Q: What does B3LYP give for M-type hexaferrite BaFe12O19?
A: The heat of formation is -1.89 eV atom⁻¹.